Calculated properties

Q: What does r2SCAN give for AgLa$_4$Te$_3$ in P2/c, #13?
A: The magnetic moment is 0.00 μB/formula unit.

Task: estimate the r2SCAN result for Ni4PdPt4 in I4/mmm.
Answer: magnetic moment 5.39 μB/formula unit

Q: What does r2SCAN give for TiHfAg$_2$O$_5$ in P$\bar{1}$, #2?
A: The magnetic moment is 0.00 μB/formula unit.

Q: What does r2SCAN+D4 give for NbSeCl in P$\bar{3}$m1, #164?
A: The magnetic moment is 0.00 μB/formula unit.

Q: What does rVV10 give for NiFBr in P21/m (remark: another spin order may be lower)?
A: The magnetic moment is 2.00 μB/formula unit.

Task: estimate the r2SCAN result for Li4Mo3O8 in Cm.
Answer: magnetic moment 0.00 μB/formula unit

Q: What does HSE06 give for PbZn3Ni36O40 in P-1 (remark: the magnetic order is undecided)?
A: The magnetic moment is 8.0 μB/formula unit.

Q: What does r2SCAN+rVV10 give for In$_{12}$FeGdSe$_{21}$ in P1, #1?
A: The magnetic moment is 0.00 μB/formula unit.

Task: estimate the r2SCAN result for AlCoFeSi in F$\bar{4}$3m, #216.
Answer: magnetic moment 0.00 μB/formula unit

Q: What does r2SCAN give for AlCu$_4$ in P2$_1$3, #198?
A: The magnetic moment is 0.00 μB/formula unit.

Q: What does r2SCAN give for Ni$_3$Sc$_5$ in P4/ncc, #130 (remark: the magnetic order is undecided)?
A: The magnetic moment is 0.43 μB/formula unit.

Q: What does r2SCAN+rVV10 give for ZnSr$_2$N$_2$ in I4/mmm, #139?
A: The magnetic moment is 0.00 μB/formula unit.

Task: estimate the r2SCAN+rVV10 result for Hg3AsSeBr in P3.
Answer: magnetic moment 0.00 μB/formula unit

Q: What does r2SCAN give for L12 Pt$_3$Fe (remark: not the ground state)?
A: The magnetic moment is 4.76 μB/formula unit.

Q: What does r2SCAN give for PdLa$_5$Te$_4$ in I4/m, #87?
A: The magnetic moment is 0.00 μB/formula unit.

Task: estimate the r2SCAN+rVV10 result for Pt$_2$SiP$_2$Se in Pca2$_1$, #29.
Answer: magnetic moment 0.00 μB/formula unit

Q: What does r2SCAN give for W$_2$V$_3$O$_{12}$ in Pbcn, #60?
A: The magnetic moment is 2.98 μB/formula unit.

Task: estimate the r2SCANh result for CuAg$_2$PS$_4$ in I$\bar{4}$, #82.
Answer: magnetic moment 0.00 μB/formula unit

Q: What does r2SCAN give for Ba2MnTeO6 in Fm-3m (remark: not the ground state)?
A: The magnetic moment is 5.0 μB/formula unit.

Q: What does r2SCAN give for CdCN$_2$ (cadmium cyanamide) in R$\bar{3}$m, #166?
A: The magnetic moment is 0.00 μB/formula unit.

Task: estimate the r2SCAN+rVV10 result for Eu$_2$CsCl$_6$ in P$\bar{3}$1m, #162.
Answer: magnetic moment 13.00 μB/formula unit

Q: What does r2SCAN give for Cr$_3$GeC in Cmcm, #63?
A: The magnetic moment is 0.00 μB/formula unit.

Q: What does r2SCAN give for AlRu$_4$Ti$_2$Si in P4/mmm, #123?
A: The magnetic moment is 0.00 μB/formula unit.

Task: estimate the r2SCAN result for LuOCl (lutetium oxychloride) in Amm2, #38.
Answer: magnetic moment 0.00 μB/formula unit